According to DFT (r2SCAN), tetragonal WPd12Zn3 (P4/mmm, #123) has a hull distance of 47 meV/atom, a cohesive energy of the solid of 4.12 eV per atom, a D(E_F) of 0.67 per eV per atom, a band-structure Sommerfeld coefficient γ_band of 25.4 mJ/(mol K²), a mass per unit volume of 11.76 g/cm³ and a DFT+SOC formation energy of -0.265 eV per atom.
According to PET-OMAD-S (machine-learned potential), Cu2GaBS4 (I-4) has a mean coefficient of linear thermal expansion at T = 300 K of 8.690 ppm/K, a mode-averaged Grüneisen parameter at T = 300 K of 1.188, a Cp (300 K) of 169.44 J/(mol K) and a S_298.15 of 202.08 J/(mol K).
According to DFT (r2SCAN), tetragonal La5Pd2In (I4/mcm, #140) has a hull distance of 17 meV/atom, a cohesive energy of the solid of 4.38 eV per atom, a D(E_F) of 0.83 per eV per atom, a band-structure Sommerfeld coefficient γ_band of 15.68 mJ/(mol K²) and a mass per unit volume of 7.08 g/cm³.
According to DFT (r2SCAN), WZn6 (Fm-3m) has a hull distance of 29 meV/atom, a cohesive energy of the solid of 2.37 eV per atom, a D(E_F) of 0.37 per eV per atom, a band-structure Sommerfeld coefficient γ_band of 6.09 mJ/(mol K²), a mass per unit volume of 8.67 g/cm³ and a DFT+SOC formation energy of 0.037 eV per atom.
According to DFT (r2SCAN), monoclinic Cu2HgSiTe2S2 (C2, #5) has a heat capacity at 50 K and constant volume of 75.2 J/(mol K), a heat capacity at 100 K and constant volume of 128.0 J/(mol K), a heat capacity at 200 K and constant volume of 170.4 J/(mol K), a heat capacity at 298 K and constant volume of 184.8 J/(mol K), a heat capacity at 600 K and constant volume of 195.2 J/(mol K) and a heat capacity at 1000 K and constant volume of 198.4 J/(mol K).
At the DFT (r2SCAN) level, cubic La3FeSn (Pm-3m, #221) shows a hull distance of 102 meV/atom, a cohesive energy of the solid of 4.29 eV per atom, a D(E_F) of 0.45 per eV per atom, a band-structure Sommerfeld coefficient γ_band of 5.35 mJ/(mol K²), a mass per unit volume of 6.87 g/cm³ and a DFT+SOC formation energy of -0.342 eV per atom.
At the PBEsol+DMFT level, tetragonal Y3CoZn2 (P4/mmm, #123) (at 1 GPa) shows an electronic specific heat coefficient of 18.246 mJ/(mol K²).
According to DFT (r2SCAN), orthorhombic LaPd2Ga4 (Pnma, #62) has a hull distance of 38 meV/atom, a cohesive energy of the solid of 4.09 eV per atom, a D(E_F) of 0.36 per eV per atom, a band-structure Sommerfeld coefficient γ_band of 5.88 mJ/(mol K²) and a mass per unit volume of 8.04 g/cm³.
At the DFT (PBEsol) level, half-Heusler ZrPtPb shows a frequency of the lowest Γ-point optical mode (negative values denote imaginary frequencies) of 142.8 cm-1, a mean coefficient of linear thermal expansion at T = 300 K of 7.720 ppm/K, a mode-averaged Grüneisen parameter at T = 300 K of 1.744, a Cp (300 K) of 72.93 J/(mol K), a S_298.15 of 115.65 J/(mol K) and a mean clamped-ion dielectric constant of 19.66.
At the DFT (r2SCAN) level, orthorhombic Sr3Ag8 (Immm, #71) shows a hull distance of 45 meV/atom, a cohesive energy of the solid of 2.78 eV per atom, a D(E_F) of 0.36 per eV per atom, a band-structure Sommerfeld coefficient γ_band of 9.2 mJ/(mol K²) and a mass per unit volume of 6.77 g/cm³.
According to PBEsol+DMFT, rhombohedral Co4ZnGa3 (R-3m, #166) has an electronic specific heat coefficient of 9.088 mJ/(mol K²).
According to DFT (r2SCAN), CdZnS2 (Pmc21) has a volume V at T = 300 K of 22.49 A^3/atom, a density at 300 K of 4.46 g/cm³, a static-lattice bulk modulus of 68 GPa, a bulk modulus K at T = 0 K of 67 GPa, a bulk modulus K at T = 300 K of 66 GPa and a C_p(300 K) of 92.0 J/(mol K).
At the DFT (r2SCAN) level, Li3P7 (P212121) shows a vibrational contribution to the entropy at 50 K of 23 J/(mol K), a vibrational contribution to the entropy at 100 K of 67 J/(mol K), a vibrational contribution to the entropy at 200 K of 162 J/(mol K), a vibrational contribution to the entropy at 298 K of 240 J/(mol K), a vibrational contribution to the entropy at 600 K of 399 J/(mol K) and a vibrational contribution to the entropy at 1000 K of 523 J/(mol K).
At the DFT (r2SCAN) level, tetragonal PdInGa5 (P4/mmm, #123) shows a hull distance of 156 meV/atom, a cohesive energy of the solid of 3.01 eV per atom, a D(E_F) of 0.41 per eV per atom, a band-structure Sommerfeld coefficient γ_band of 6.72 mJ/(mol K²) and a mass per unit volume of 7.09 g/cm³.
According to DFT (r2SCAN), ZrAuAl2 (Cmcm) has a hull distance of 50 meV/atom, a cohesive energy of the solid of 4.66 eV per atom, a D(E_F) of 0.58 per eV per atom, a band-structure Sommerfeld coefficient γ_band of 5.44 mJ/(mol K²), a mass per unit volume of 8.00 g/cm³ and a DFT+SOC formation energy of -0.611 eV per atom.
At the DFT (r2SCAN) level, Lu2Si2O7 (P43212) shows a heat capacity at 50 K and constant volume of 28 J/(mol K), a heat capacity at 100 K and constant volume of 75 J/(mol K), a heat capacity at 200 K and constant volume of 145 J/(mol K), a heat capacity at 298 K and constant volume of 187 J/(mol K), a heat capacity at 600 K and constant volume of 242 J/(mol K) and a heat capacity at 1000 K and constant volume of 262 J/(mol K).
At the DFT (PBEsol) level, orthorhombic ordered Ga0.5Al0.5P (Pmm2, #25) shows a frequency of the lowest Γ-point optical mode (negative values denote imaginary frequencies) of 77.25 cm-1, a mean coefficient of linear thermal expansion at T = 300 K of 3.573 ppm/K, a mode-averaged Grüneisen parameter at T = 300 K of 0.530, a Cp (300 K) of 42.50 J/(mol K) and a S_298.15 of 48.22 J/(mol K).
At the PBEsol+DMFT level, tetragonal BaCoNiP2 (I-4m2, #119) shows an electronic specific heat coefficient of 11.885 mJ/(mol K²).
According to DFT (r2SCAN), tetragonal Sr2Pt4AuAs3 (P-4m2, #115) has a hull distance of 106 meV/atom, a cohesive energy of the solid of 4.58 eV per atom, a D(E_F) of 0.40 per eV per atom, a band-structure Sommerfeld coefficient γ_band of 9.4 mJ/(mol K²), a mass per unit volume of 11.23 g/cm³ and a DFT+SOC formation energy of -0.718 eV per atom.
According to DFT (r2SCAN), monoclinic Rh4PdPt8 (C2/m, #12) has a hull distance of 7 meV/atom, a cohesive energy of the solid of 5.51 eV per atom, a D(E_F) of 1.30 per eV per atom, a band-structure Sommerfeld coefficient γ_band of 39.8 mJ/(mol K²), a mass per unit volume of 17.86 g/cm³ and a DFT+SOC formation energy of -0.028 eV per atom.
According to DFT (r2SCAN), AuCu3-type LaSn3 has a vibrational contribution to the entropy at 50 K of 44.0 J/(mol K), a vibrational contribution to the entropy at 100 K of 97.6 J/(mol K), a vibrational contribution to the entropy at 200 K of 162.0 J/(mol K), a vibrational contribution to the entropy at 298 K of 201.2 J/(mol K), a vibrational contribution to the entropy at 600 K of 270.4 J/(mol K) and a vibrational contribution to the entropy at 1000 K of 321.2 J/(mol K).
At the DFT (r2SCAN) level, tetragonal Ta6VMo (I4/mmm, #139) shows a hull distance of 36 meV/atom, a cohesive energy of the solid of 7.31 eV per atom, a D(E_F) of 0.93 per eV per atom, a band-structure Sommerfeld coefficient γ_band of 17.60 mJ/(mol K²), a mass per unit volume of 14.82 g/cm³ and a DFT+SOC formation energy of -0.060 eV per atom.
According to DFT (r2SCAN), hexagonal Ti2BiN (P63/mmc, #194) has a hull distance of 137 meV/atom, a cohesive energy of the solid of 5.09 eV per atom, a D(E_F) of 0.45 per eV per atom, a band-structure Sommerfeld coefficient γ_band of 4.20 mJ/(mol K²), a mass per unit volume of 8.60 g/cm³ and a DFT+SOC formation energy of -0.959 eV per atom.
According to PBEsol+DMFT, orthorhombic Ni5Al7 (Amm2, #38) has an electronic specific heat coefficient of 14.27 mJ/(mol K²).
According to PBEsol+DMFT, a (100) slab of orthorhombic ScNiP (Pnma, #62) (film thickness 12.5 Å) has an electronic specific heat coefficient of 1.911 mJ/(mol K²).
At the PBEsol+DMFT level, monoclinic LaFeC2 (Cc, #9) (same cell size and shape as CeFeC2) shows an electronic specific heat coefficient of 12.020 mJ/(mol K²).
At the PBEsol+DMFT level, MoNi2 (Cmcm) shows an electronic specific heat coefficient of 4.581 mJ/(mol K²).
According to r²SCAN+rVV10, Zr18.18Al18.18O63.64 glass (remark: a learned potential made the glass) has a S_vib(300 K) of 1.92 k_B per atom and a zero-point energy per atom of 78.9 meV/atom.
At the PBEsol+DMFT level, orthorhombic ordered FeW0.5Mo0.5S4 (Imm2, #44) shows an electronic specific heat coefficient of 23.994 mJ/(mol K²).
At the DFT (r2SCAN) level, RuZn2Al (Immm) shows a hull distance of 56 meV/atom, a cohesive energy of the solid of 3.57 eV per atom, a D(E_F) of 0.15 per eV per atom, a band-structure Sommerfeld coefficient γ_band of 1.44 mJ/(mol K²) and a mass per unit volume of 7.96 g/cm³.
According to DFT (r2SCAN), Mg2PdAg (P4/mmm) has a frequency of the lowest Γ-point optical mode (negative values denote imaginary frequencies) of 99.62 cm-1, a mean coefficient of linear thermal expansion at T = 300 K of 17.74 ppm/K, a mode-averaged Grüneisen parameter at T = 300 K of 1.919, a Cp (300 K) of 97.52 J/(mol K) and a S_298.15 of 141.72 J/(mol K).
At the DFT (r2SCAN) level, orthorhombic CaO3 (Aea2, #41) shows a heat capacity at 50 K and constant volume of 12.0 J/(mol K), a heat capacity at 100 K and constant volume of 34.8 J/(mol K), a heat capacity at 200 K and constant volume of 62.4 J/(mol K), a heat capacity at 298 K and constant volume of 76.0 J/(mol K), a heat capacity at 600 K and constant volume of 91.6 J/(mol K) and a heat capacity at 1000 K and constant volume of 96.4 J/(mol K).